According to GGA-PBEsol, La2OsIrSi4 (Amm2) has a unit cell volume of 298.7 Å³ and a number of formula units Z of 2.